{"formula": "Mo2Ru3 intermetallic", "sg": "I4/mmm, No. 139", "case": "at the lattice parameters of V2Ru3", "xc": "DFT (r2SCAN)", "avg. NN distance rNN [Å]": 2.525, "avg. NN distance at the Mo site (8 neighbors) [Å]": 2.572}